Computed values

rhombohedral yttrium rhodium oxide YRh$_4$O$_8$ (R$\bar{3}$m, #166) / r²SCAN / ΔE$_{hull}$: 100 meV per atom / cohesive energy per atom: 5.14 eV per atom / total DOS at the Fermi energy: 0.08 per eV per atom / γ$_{band}$: 2.6 mJ/(mol K²) / mass per unit volume: 6.31 g/cm³
EuAgAs (P63/mmc) / r²SCAN / ΔE$_{hull}$: 0.0 meV per atom / cohesive energy per atom: 3.55 eV per atom / total DOS at the Fermi energy: 0.10 per eV per atom / γ$_{band}$: 0.75 mJ/(mol K²) / mass per unit volume: 7.83 g/cm³ [experiment: density 7.76 g/cm³ (Ni2In type, single crystal, X-ray density, X-ray diffraction)]
sigma-AlTa$_2$ (P4$_2$/mnm, #136) / r²SCAN / ΔE$_{hull}$: 0.0 meV per atom / cohesive energy per atom: 6.80 eV per atom / total DOS at the Fermi energy: 0.52 per eV per atom / γ$_{band}$: 3.69 mJ/(mol K²) / mass per unit volume: 12.69 g/cm³ / spin-orbit-corrected formation energy per atom: -0.307 eV per atom [experiment: density 12.774 g/cm³ (X-ray), formation enthalpy -34.2 kJ/mol (298 K, Knudsen effusion mass spectrometry)]
BaCo2Sn2 (C2/c) / r²SCAN / ΔE$_{hull}$: 280 meV per atom / cohesive energy per atom: 3.74 eV per atom / total DOS at the Fermi energy: 0.45 per eV per atom / γ$_{band}$: 5.35 mJ/(mol K²) / mass per unit volume: 6.70 g/cm³ / spin-orbit-corrected formation energy per atom: -0.139 eV per atom
TaTiO$_x$ glass (Ta:Ti = 60:40) / r2SCAN+rVV10 (remark: a learned potential made the glass) / vibrational entropy at 300 K: 2.27 k_B per atom / E$_{ZPE}$: 73.2 meV per atom
tetragonal intermetallic WIrRh$_3$Ni$_3$ (P$\bar{4}$m2, #115) / PBEsol+DMFT / electronic specific-heat coefficient γ: 45.792 mJ/(mol K²)
monoclinic titanium molybdenum silicide TiMoSi$_4$ (C2/m, #12) / r²SCAN / ΔE$_{hull}$: 99 meV per atom / cohesive energy per atom: 5.24 eV per atom / total DOS at the Fermi energy: 0.30 per eV per atom / γ$_{band}$: 4.20 mJ/(mol K²) / mass per unit volume: 5.18 g/cm³
cubic Te (Pm$\bar{3}$m, #221) / r2SCAN+rVV10 / ΔE$_{hull}$: 66 meV per atom / cohesive energy per atom: 2.44 eV per atom / total DOS at the Fermi energy: 0.54 per eV per atom / γ$_{band}$: 1.27 mJ/(mol K²) / mass per unit volume: 6.64 g/cm³ / spin-orbit-corrected formation energy per atom: 0.061 eV per atom [experiment: Te (P3121): cohesive energy 197 kJ/mol (atomisation energy); Te (amorphous): formation enthalpy 2.7 kcal/mol (298 K, amorphous precipitate); Te (hcp): density 6240 kg/m³]
orthorhombic lithium lanthanum germanide Li$_2$La$_2$Ge$_3$ (Cmcm, #63) / r²SCAN / ΔE$_{hull}$: 0.0 meV per atom / cohesive energy per atom: 4.05 eV per atom / total DOS at the Fermi energy: 0.16 per eV per atom / γ$_{band}$: 2.59 mJ/(mol K²) / mass per unit volume: 5.56 g/cm³
amorphous C46Si46H8 at 2.660 g/cm³ / r2SCAN+rVV10 (remark: a learned potential made the glass) / vibrational entropy at 300 K: 1.21 k_B per atom / E$_{ZPE}$: 112 meV per atom
monoclinic intermetallic Ca$_4$MgAu (C2/c, #15) / r²SCAN / ΔE$_{hull}$: 71 meV per atom / cohesive energy per atom: 2.54 eV per atom / total DOS at the Fermi energy: 0.81 per eV per atom / γ$_{band}$: 11.40 mJ/(mol K²) / mass per unit volume: 3.15 g/cm³ / spin-orbit-corrected formation energy per atom: -0.305 eV per atom
tetragonal intermetallic Ta$_5$Nb$_4$Pt (P4/mmm, #123) / r²SCAN / ΔE$_{hull}$: 64 meV per atom / cohesive energy per atom: 7.26 eV per atom / total DOS at the Fermi energy: 1.04 per eV per atom / γ$_{band}$: 24.4 mJ/(mol K²) / mass per unit volume: 13.8 g/cm³ / spin-orbit-corrected formation energy per atom: -0.146 eV per atom
tetragonal magnesium iron aluminum oxide MgFeAlO$_4$ (P4$_1$22, #91) / r2SCAN+U / C$_V$ at 50 K: 6.3 J/(mol K) / C$_V$ at 100 K: 31.5 J/(mol K) / C$_V$ at 200 K: 88.9 J/(mol K) / C$_V$ at 298 K: 123.2 J/(mol K) / C$_V$ at 600 K: 158.9 J/(mol K) / C$_V$ at 1000 K: 168.7 J/(mol K)
monoclinic yttrium rhodium osmium sulfide YRhOsS$_5$ (C2/m, #12) / PET-MAD, harmonic, on a structure that the potential relaxed and DFT didn't / first phononic band gap edge ratio from a machine-learned interatomic potential (upper/lower, 1 when there is no gap): 1 / zero-point vibrational energy (ZPVE) from a machine-learning interatomic potential: 44.3 meV per atom / vibrational entropy at 298 K from a machine-learning potential: 204.8 J/(mol K)
tetragonal ordered Ti$_3$In$_{0.75}$Ga$_{0.25}$ (P4/mmm, #123) / r²SCAN / ΔE$_{hull}$: 12 meV per atom / cohesive energy per atom: 4.36 eV per atom / total DOS at the Fermi energy: 0.60 per eV per atom / γ$_{band}$: 5.64 mJ/(mol K²) / mass per unit volume: 5.63 g/cm³
Ir4NiAu (P4/mmm) / PBEsol+DMFT / electronic specific-heat coefficient γ: 15.768 mJ/(mol K²)